DFT results

With r²SCAN, we obtain for VRuIrZn in F-43m (remark: metallic, and in good metals electrons carry most of the heat) a ratio of bulk to shear moduli (K/G) of 2.14, a longitudinal sound velocity of 5.81 km s⁻¹, a transverse sound velocity of 3.12 km s⁻¹, an average sound velocity of 3.48 km s⁻¹, a Debye temperature of 437 K and a κ_ph,min of 1.2 W/(m K).
With r²SCAN, we obtain for Ba2AgSn7 in P-4m2 a barium electric field gradient (V_zz) of -2.53 ×10²¹ V/m², a (V_xx − V_yy)/V_zz at the Ba site of 0.42, a magnitude of C_Q(Ba) of 14.4 MHz, a position of the highest-frequency peak in the barium NQR spectrum of 7.42 MHz, a silver electric field gradient (V_zz) of 1.31 ×10²¹ V/m² and a (V_xx − V_yy)/V_zz at the Ag site of 0.00.
With PBEsol, we obtain for Y3ScO6 in R-3 (-1% uniaxial strain along [11-20]) a frequency of the lowest Γ-point optical mode (negative values denote imaginary frequencies) of 105.2 cm⁻¹, an average ε_∞ of 4.195 and a directionally averaged long-wavelength refractive index of 2.048.
With PET-OMat-S (machine-learned potential), we obtain for KRhS2 in C2/m a bulk modulus K of 66 GPa.
With r²SCAN, we obtain for LaZrZn2 in P4/mmm (remark: metallic, and in good metals electrons carry most of the heat) a ratio of bulk to shear moduli (K/G) of 2.28, a longitudinal sound velocity of 4.16 km s⁻¹, a transverse sound velocity of 2.19 km s⁻¹, an average sound velocity of 2.45 km s⁻¹, a Debye temperature of 260 K and a κ_ph,min of 0.61 W/(m K).
With r²SCAN, we obtain for the TiRh3–4H-SiC(0001) interface an interfacial energy of 0.65 J m⁻².
Calculations on ordered Hf0.5Ti0.5O2 in P2/c with r²SCAN shifted to the HSE06 gap yield a photon energy hν at the 1 per micron onset of direct absorption of 5.13 eV, a calculated E_onset − E_g of 0.30 eV, a photon energy hν at the 10 per micron onset of direct absorption of 5.26 eV, an optical absorption coefficient for vertical transitions at a wavelength of 589 nm of 0.00 per μm and a η_max of an ideal 0.5 μm thick solar cell (direct transitions only) of 0.0 %.
Calculations on Ga4AsSe3 in I4/mmm with r²SCAN+rVV10 yield an atomic volume of 19.7 Å3/atom.
Calculations on Cs3CrO8 in I-42m with vdW-DF2 yield a largest local magnetic moment (spin contribution) of 1.113 Bohr magnetons.
Calculations on MgAl3NOF12 in P1 with r²SCAN+rVV10 yield a formation energy from the elements of -3.34 eV per atom.
Calculations on Ge3SeTe2 in P3m1 with vdW-DF3-opt2 yield a m_h* (harmonic average over directions) of 0.206 mₑ.
Calculations on 2H-tungsten(IV) telluride (temperature: 900, bands: hse06, carriers: electrons, doping: 19) with strained cells' levels (r²SCAN, without spin-orbit coupling) yield an electron DP constant of 2.2 eV.
With r²SCAN, we obtain for Hf2TaRu5Si2 in P4/mbm an atomic volume of 15.3 Å3/atom.
With r²SCAN+rVV10, we obtain for K4HCl3 in Cmmm an average partial charge on potassium by Bader partitioning of 0.83 e, an average partial charge on hydrogen by Bader partitioning of -0.79 e and an average partial charge on chlorine by Bader partitioning of -0.85 e.
With r²SCAN, we obtain for Ga2TeSe2 in Cc a modulus of elasticity in shear of 22 GPa and a Young modulus of 55 GPa.
With r²SCAN, we obtain for Ca2AgAu3Ge2S8 in P2 a m_h* (harmonic average over directions) of 0.564 mₑ.
With r²SCAN+rVV10 with HSE06 band edges, we obtain for a C-type Lu2O3(100)/tetragonal BiOF(001) junction a valence band offset (Lu2O3 relative to BiOF) of 0.255 eV and a conduction band offset (Lu2O3 relative to BiOF) of 1.77 eV.
Calculations on Ba2Zn5Al3 in P-4m2 with r²SCAN yield a lightness (L*) of 81, a CIELAB a* of -3, a yellowness (b*) of 3 and a colour coordinate C* (CIELAB) of 4.
With r²SCAN, we obtain for La2CuGe3 in Fmmm a stiffness matrix element C11 of 167 GPa, a stiffness matrix element C12 of 49.4 GPa, a stiffness matrix element C13 of 47.1 GPa, a stiffness matrix element C22 of 126 GPa, a stiffness matrix element C23 of 45.7 GPa and a stiffness matrix element C33 of 177 GPa.
Calculations on ordered SnAs0.25P0.75 in R-3 (temperature: 600, bands: hse06, carriers: holes, doping: 19) with AMSET without the carriers' screening of phonons (r²SCAN's bands fitted to HSE06's, with spin-orbit coupling) yield a polar optical phonon scattering rate of holes in the pure crystal at 600 K of 34.3 per ps and an AMSET-predicted Seebeck coefficient α at n_h = 10¹⁹ cm⁻³ and T = 600 K of 472 μV/K.
Calculations on a-Ta0.6Ti0.4O1.67N0.42 on a GaN substrate with r²SCAN with hybrid band edges (remark: a learned potential made the glass) yield a ΔE_v (barrier for holes from GaN into Ta0.6Ti0.4O1.67N0.42) of 0.261 eV.
Calculations on LaCuGa in Pnma with r²SCAN yield a magnitude of C_Q(Cu) of 9.82 MHz, a position of the highest-frequency peak in the copper NQR spectrum of 4.95 MHz, a gallium electric field gradient (V_zz) of 0.96 ×10²¹ V/m², a (V_xx − V_yy)/V_zz at the Ga site of 0.98, a magnitude of C_Q(Ga) of 3.96 MHz and a position of the highest-frequency peak in the gallium NQR spectrum of 2.28 MHz.
Calculations on Ba3Ag4Ge2 in C2/m with r²SCAN yield a bulk modulus K of 42 GPa.
Calculations on CrAu8In2 in Immm with r²SCAN yield a DOS(E_F) of 0.33 per eV per atom.